Crystal	Symmetry	System	Method	Remark	Result
tetragonal BaTe$_2$(112) covered by cubic ScAl$_3$(110)	-	-	r2SCAN+rVV10 with HSE06 band edges	this method failed a lab check: a barrier's change between two metals on one substrate	Schottky barrier height for electrons 0.461 eV; Schottky barrier height for holes 0.618 eV
CaNi$_4$B	P6/mmm	-	r2SCAN meta-GGA	-	lightness (L*) 80; CIELAB red-green coordinate a* 1; yellowness (b*) 2; colour coordinate C* (CIELAB) 3
V$_3$Si$_2$O$_8$	Cmce	-	r2SCAN meta-GGA	-	max. atomic moment 1.77 Bohr magnetons; J$_s$ 0.00 T; ferromagnetic stabilization energy relative to the lowest competing magnetic order -118 meV per magnetic atom
SrSnS$_3$	Pnma	-	HSE06+SOC	-	σ/τ (undoped, 900 K) 0.00066 ×10¹⁸ per Ω m s
SrAlTaO$_5$	C2/c	-	r2SCAN meta-GGA	-	wavenumber of the highest-lying longitudinal polar phonon 865 cm^-1
Fm-3m Au(111) on Fm-3m CaF2(111)	-	-	r2SCAN+rVV10	-	smallest cross-interface atomic separation 2.81 Å; interface dipole potential step ΔV 0.528 eV
Ca$_2$GaMoO$_6$	P2$_1$/c	-	HSE06 hybrid DFT	-	calculated E$_{gap}$ 1.71 eV
SrHf$_4$(AsO$_4$)$_6$	R$\bar{3}$	-	r2SCAN meta-GGA	-	energy above the ground-state hull 0.0 meV per atom; cohesive energy per atom 5.58 eV per atom; ρ 4.92 g/cc; E$_{form}$ (SOC) -2.355 eV per atom
CaCu$_3$Si$_2$	P6$_3$/mmc	-	r2SCAN meta-GGA	-	N(E) within ~0.4 eV of E$_F$ 0.324 states/eV per atom; structural energy difference relative to the P6/mmm form -35.91 meV per atom
Ga2GeO5	Cmcm	holes	HSE06+SOC	-	Seebeck coefficient α for a doping density of 1e+18/cm³ at 300 K 650 uV/K; Seebeck coefficient α for a doping density of 1e+19/cm³ at 300 K 452 uV/K; Seebeck coefficient α for a doping density of 1e+20/cm³ at 300 K 257 uV/K; Seebeck coefficient α for a doping density of 1e+21/cm³ at 300 K 98 uV/K
TiAt$_2$Br	Amm2	-	r2SCAN+rVV10	-	calculated E$_{gap}$ 0.46 eV
LiYbW$_2$O$_8$	P2/c	-	r2SCAN meta-GGA	-	abs(m$_{spin}$) on Yb (SOC) 0.86 Bohr magnetons